First-principles data

Within r²SCAN, Mg2Rh5GaSi2 (space group P4/mbm) is found to have an imaginary part of the interband dielectric function at 0.5 eV of 37, an imaginary part of the interband dielectric function at 0.75 eV of 45, an imaginary part of the interband dielectric function at 1 eV of 35, an imaginary part of the interband dielectric function at 1.25 eV of 30, an imaginary part of the interband dielectric function at 1.5 eV of 22 and an imaginary part of the interband dielectric function at 2 eV of 16.

BaAg$_2$GeTe$_4$ (space group I222, No. 23) was studied in r2SCAN+rVV10, where its imaginary part of the interband dielectric function at 0.5 eV equals 1.4, its imaginary part of the interband dielectric function at 0.75 eV equals 0.74, its imaginary part of the interband dielectric function at 1 eV equals 0.73, its imaginary part of the interband dielectric function at 1.25 eV equals 1.1, its imaginary part of the interband dielectric function at 1.5 eV equals 1.6 and its imaginary part of the interband dielectric function at 2 eV equals 3.8.

Within r²SCAN, Ti$_3$Nb$_2$Pt (space group Cmmm, No. 65) is found to have an imaginary part of the interband dielectric function at 0.5 eV of 105, an imaginary part of the interband dielectric function at 0.75 eV of 76, an imaginary part of the interband dielectric function at 1 eV of 63, an imaginary part of the interband dielectric function at 1.25 eV of 45, an imaginary part of the interband dielectric function at 1.5 eV of 31 and an imaginary part of the interband dielectric function at 2 eV of 23.

Y$_2$Au$_2$Sn$_3$ (space group Cmcm, No. 63) was studied in r²SCAN, where its imaginary part of the interband dielectric function at 0.5 eV equals 80, its imaginary part of the interband dielectric function at 0.75 eV equals 55, its imaginary part of the interband dielectric function at 1 eV equals 43, its imaginary part of the interband dielectric function at 1.25 eV equals 36, its imaginary part of the interband dielectric function at 1.5 eV equals 36 and its imaginary part of the interband dielectric function at 2 eV equals 28.